Simulation summary

With r2SCAN+rVV10, we obtain for RhTe6Br3 [R-3c, no. 167] a heat capacity at constant volume (50 K) of 120 J/(mol K), a heat capacity at constant volume (100 K) of 197 J/(mol K), a heat capacity at constant volume (200 K) of 234 J/(mol K), a heat capacity at constant volume (298 K) of 242 J/(mol K), a heat capacity at constant volume (600 K) of 248 J/(mol K) and a heat capacity at constant volume (1000 K) of 249 J/(mol K). With r²SCAN, we obtain for TbNaP2S6 [P-1, no. 2] a heat capacity at constant volume (50 K) of 61 J/(mol K), a heat capacity at constant volume (100 K) of 126 J/(mol K), a heat capacity at constant volume (200 K) of 187 J/(mol K), a heat capacity at constant volume (298 K) of 214 J/(mol K), a heat capacity at constant volume (600 K) of 239 J/(mol K) and a heat capacity at constant volume (1000 K) of 245 J/(mol K). With PBEsol+DMFT, we obtain for Fe3GeAl2 [P4/mmm] an electronic specific-heat coefficient γ of 25.704 mJ/(mol K²). In the lab, YbAs (Fm-3m) shows a Sommerfeld coefficient of 270 mJ/(mol K²) (heavy-fermion, low carrier density), a density of 8520 kg/m³ (NaCl structure, single crystal, X-ray lattice constants) and a formation enthalpy of -61.8 kcal/mol, or -1.34 eV/atom (NaCl structure). Calculations on YbAs (ytterbium arsenide) [Fm-3m, no. 225] with r²SCAN yield an E_hull of 0.0 meV per atom, an atomization energy per atom of 3.85 eV/atom, a density of states at the Fermi level of 2.26 per eV per atom, an unrenormalized Sommerfeld coefficient γ0 of 10.68 mJ/(mol K²), a calculated density of 8.54 g/cm^3 and a spin-orbit-corrected formation energy per atom of -1.459 eV/atom. With r²SCAN, we obtain for Ca2Ag7Al12 [P-6] an E_hull of 64 meV per atom, an atomization energy per atom of 3.33 eV/atom, a density of states at the Fermi level of 0.31 per eV per atom, an unrenormalized Sommerfeld coefficient γ0 of 15.3 mJ/(mol K²) and a calculated density of 4.95 g/cm^3. Calculations on SnCuLa2Se5 [Cmc21, no. 36] with r2SCAN+rVV10 yield an E_hull of 60 meV per atom, an atomization energy per atom of 4.73 eV/atom, a density of states at the Fermi level of 0.31 per eV per atom, an unrenormalized Sommerfeld coefficient γ0 of 6.66 mJ/(mol K²), a calculated density of 6.42 g/cm^3 and a spin-orbit-corrected formation energy per atom of -1.443 eV/atom. With r²SCAN, we obtain for NiY6As2 [P-62m, no. 189] an E_hull of 88 meV per atom, an atomization energy per atom of 4.71 eV/atom, a density of states at the Fermi level of 0.52 per eV per atom, an unrenormalized Sommerfeld coefficient γ0 of 10.98 mJ/(mol K²) and a calculated density of 5.54 g/cm^3. Calculations on Ta3SrSe6 [P63/mcm, no. 193] with r2SCAN+rVV10 yield an E_hull of 0.0 meV per atom, an atomization energy per atom of 5.55 eV/atom, a density of states at the Fermi level of 0.37 per eV per atom, an unrenormalized Sommerfeld coefficient γ0 of 8.8 mJ/(mol K²), a calculated density of 7.49 g/cm^3 and a spin-orbit-corrected formation energy per atom of -1.228 eV/atom. With r2SCAN+rVV10, we obtain for Bi4PtPd [P21/c, no. 14] an E_hull of 15 meV per atom, an atomization energy per atom of 3.69 eV/atom, a density of states at the Fermi level of 0.32 per eV per atom, an unrenormalized Sommerfeld coefficient γ0 of 4.62 mJ/(mol K²), a calculated density of 12.35 g/cm^3 and a spin-orbit-corrected formation energy per atom of -0.178 eV/atom. Calculations on InPdHo [P-62m, no. 189] with r²SCAN yield an E_hull of 0.0 meV per atom, a density of states at the Fermi level of 0.75 per eV per atom, an unrenormalized Sommerfeld coefficient γ0 of 5.31 mJ/(mol K²) and a calculated density of 10.01 g/cm^3. With PBEsol+DMFT, we obtain for AuNi [P4/nmm, no. 129] (at 4 GPa) an electronic specific-heat coefficient γ of 17.574 mJ/(mol K²). With PBEsol+DMFT, we obtain for a (110) slab of Zn4VTi [P4/mmm, no. 123] (3.8 Å film) an electronic specific-heat coefficient γ of 57.552 mJ/(mol K²). With r²SCAN, we obtain for Sc6Co2Ga [Immm] an E_hull of 28 meV per atom, an atomization energy per atom of 4.35 eV/atom, a density of states at the Fermi level of 0.81 per eV per atom, an unrenormalized Sommerfeld coefficient γ0 of 17.10 mJ/(mol K²) and a calculated density of 4.36 g/cm^3. Calculations on Mg3Pt4Al [P4/mmm] with r²SCAN yield an E_hull of 9 meV per atom, an atomization energy per atom of 4.90 eV/atom, a density of states at the Fermi level of 0.27 per eV per atom, an unrenormalized Sommerfeld coefficient γ0 of 5.04 mJ/(mol K²), a calculated density of 12.01 g/cm^3 and a spin-orbit-corrected formation energy per atom of -0.934 eV/atom. Calculations on K2TeO3 (potassium tellurite) [P-3, no. 147] with r²SCAN yield a vibrational entropy at 50 K of 26.4 J/(mol K), a vibrational entropy at 100 K of 72.6 J/(mol K), a vibrational entropy at 200 K of 142.2 J/(mol K), a vibrational entropy at 298 K of 190.2 J/(mol K), a vibrational entropy at 600 K of 285.0 J/(mol K) and a vibrational entropy at 1000 K of 358.8 J/(mol K). With r²SCAN, we obtain for InZnNi4 [C2/m, no. 12] an E_hull of 112 meV per atom, an atomization energy per atom of 3.79 eV/atom, a density of states at the Fermi level of 0.68 per eV per atom, an unrenormalized Sommerfeld coefficient γ0 of 9.60 mJ/(mol K²) and a calculated density of 9.32 g/cm^3. Calculations on Sc3Zr3NiTe2 [P-62m] with r²SCAN yield an E_hull of 10 meV per atom, an atomization energy per atom of 4.97 eV/atom, a density of states at the Fermi level of 0.80 per eV per atom, an unrenormalized Sommerfeld coefficient γ0 of 17.10 mJ/(mol K²), a calculated density of 6.16 g/cm^3 and a spin-orbit-corrected formation energy per atom of -0.702 eV/atom. With r²SCAN, we obtain for SnAlRu2 [P4/mmm, no. 123] an E_hull of 28 meV per atom, an atomization energy per atom of 5.25 eV/atom, a density of states at the Fermi level of 0.34 per eV per atom, an unrenormalized Sommerfeld coefficient γ0 of 3.24 mJ/(mol K²), a calculated density of 9.77 g/cm^3 and a spin-orbit-corrected formation energy per atom of -0.387 eV/atom. Calculations on WVGe2Si2 [Amm2] with PBEsol+DMFT yield an electronic specific-heat coefficient γ of 5.634 mJ/(mol K²). Calculations on SrCaAuBi [F-43m] with PET-OMAD-S (machine-learned potential) yield a lowest zone-center optical phonon frequency (negative if imaginary) of 39.11 1/cm, an average linear thermal expansion coefficient at room temperature of 25.93 ppm/°C, a Grüneisen constant γ at room temperature of 2.295, a heat capacity at room temperature under constant pressure of 103.16 J/(mol K) and an entropy S at T = 298.15 K of 206.32 J/(mol K). Calculations on Cu2Co3 [R-3m, no. 166] with PBEsol+DMFT yield an electronic specific-heat coefficient γ of 68.10 mJ/(mol K²). Calculations on Ir5Cr [P-62m, no. 189] with PBEsol+DMFT yield an electronic specific-heat coefficient γ of 10.674 mJ/(mol K²). Calculations on Zn5Pd4La2 [Fmmm, no. 69] with r2SCAN, harmonic yield a first phonon band gap edge ratio from r2SCAN (upper/lower, 1 when there is no gap) of 1, a DFT-r2SCAN zero point energy of 22.8 meV per atom and a vibrational entropy S_vib at 298 K (r2SCAN) of 449 J/(mol K). With r²SCAN, we obtain for Cu2Sr [I41/amd, no. 141] an E_hull of 36 meV per atom, an atomization energy per atom of 3.23 eV/atom, a density of states at the Fermi level of 0.41 per eV per atom, an unrenormalized Sommerfeld coefficient γ0 of 2.94 mJ/(mol K²) and a calculated density of 5.40 g/cm^3. Calculations on TaNb2C2 [R-3m] with PBEsol+DMFT yield an electronic specific-heat coefficient γ of 4.315 mJ/(mol K²). With r2SCAN+U, we obtain for MgCrVP2O8F2 [P-1, no. 2] a heat capacity at constant volume (50 K) of 26 J/(mol K), a heat capacity at constant volume (100 K) of 88 J/(mol K), a heat capacity at constant volume (200 K) of 190 J/(mol K), a heat capacity at constant volume (298 K) of 250 J/(mol K), a heat capacity at constant volume (600 K) of 327 J/(mol K) and a heat capacity at constant volume (1000 K) of 356 J/(mol K). Calculations on SnZnRhLi [F-43m, no. 216] with r²SCAN yield an E_hull of 12 meV per atom, an atomization energy per atom of 3.39 eV/atom, a density of states at the Fermi level of 0.35 per eV per atom, an unrenormalized Sommerfeld coefficient γ0 of 3.28 mJ/(mol K²), a calculated density of 8.06 g/cm^3 and a spin-orbit-corrected formation energy per atom of -0.455 eV/atom. With r²SCAN, we obtain for Ir2AgZn3 [Cmmm] an E_hull of 38 meV per atom, an atomization energy per atom of 3.78 eV/atom, a density of states at the Fermi level of 0.18 per eV per atom, an unrenormalized Sommerfeld coefficient γ0 of 2.52 mJ/(mol K²), a calculated density of 13.58 g/cm^3 and a spin-orbit-corrected formation energy per atom of -0.175 eV/atom. With r²SCAN, we obtain for Ca3MnSc3Se8 [R-3m] an E_hull of 60 meV per atom, an atomization energy per atom of 4.70 eV/atom, a density of states at the Fermi level of 0.24 per eV per atom, an unrenormalized Sommerfeld coefficient γ0 of 8.5 mJ/(mol K²) and a calculated density of 4.35 g/cm^3. Calculations on InAg8Cu2 [C2/m, no. 12] with r²SCAN yield an E_hull of 69 meV per atom, an atomization energy per atom of 2.97 eV/atom, a density of states at the Fermi level of 0.27 per eV per atom, an unrenormalized Sommerfeld coefficient γ0 of 6.9 mJ/(mol K²) and a calculated density of 10 g/cm^3. Calculations on GaZn2La5 [I4/mcm, no. 140] with r²SCAN yield an E_hull of 31 meV per atom, an atomization energy per atom of 3.51 eV/atom, a density of states at the Fermi level of 0.88 per eV per atom, an unrenormalized Sommerfeld coefficient γ0 of 16.64 mJ/(mol K²) and a calculated density of 6.25 g/cm^3. Calculations on Sn4Pd3Sr2 [Fmmm, no. 69] with r²SCAN yield an E_hull of 125 meV per atom, an atomization energy per atom of 3.82 eV/atom, a density of states at the Fermi level of 0.49 per eV per atom, an unrenormalized Sommerfeld coefficient γ0 of 10.35 mJ/(mol K²), a calculated density of 7.40 g/cm^3 and a spin-orbit-corrected formation energy per atom of -0.606 eV/atom.